First-principles data

BaCaRuAlO$_{6}$ [F-43m] was studied in MACE-MPA-0 (machine-learned potential) (remark: not the ground state; doubtful: the cell and its end members may not have kept one structure), where its mixing energy relative to Ba$_{2}$RuAlO$_{6}$ and Ca$_{2}$RuAlO$_{6}$ in the Fm-3m structure equals 17.38 meV atom⁻¹.